Computed values

[r2SCAN meta-GGA] Ca2Ir3Mg (P6_3/mmc): ΔE_hull = 29 meV per atom, cohesive energy = 4.99 eV atom⁻¹, density of states at the Fermi level = 0.90 per eV per atom, bare electronic specific heat coefficient γ = 12.78 mJ/(mol K²), density ρ = 10.19 g cm⁻³, formation enthalpy with spin-orbit coupling = -0.463 eV atom⁻¹
[r2SCAN meta-GGA] Zr4Fe2N (Fd-3m): ΔE_hull = 55 meV per atom, cohesive energy = 5.89 eV atom⁻¹, density of states at the Fermi level = 0.72 per eV per atom, bare electronic specific heat coefficient γ = 11.97 mJ/(mol K²), density ρ = 7.08 g cm⁻³